Simulation summary

orthorhombic ordered Sn<sub>0.5</sub>Ge<sub>0.5</sub>InP<sub>2</sub> (space group Fmm2) by DFT-HSE06 → density of electronic states g(E) within roughly 0.2 eV on either side of the Fermi level 0.063 states/eV per atom
monoclinic Ba<sub>2</sub>Ca(BO<sub>3</sub>)<sub>2</sub> (space group C2/m), point defect N<sub>O</sub>, on the 8j site with fractional coordinates 0.02, 0.28, 0.27 by r2SCAN with HSE06 band edges → no-phonon line energy for electron trapping by the defect in charge state 0 3.05 eV, Franck–Condon shift for electron capture at charge 0 1.01 eV, mean energy of the phonons coupled to electron capture by a center of charge 0 79 meV, lower bound on the electron–phonon coupling strength (Huang–Rhys S) for electron capture at defect charge 0 12.8, classical electron capture barrier for charge state 0 1.02 eV, PL band maximum ħω_max for radiative capture of a CBM electron in charge state 0 2.04 eV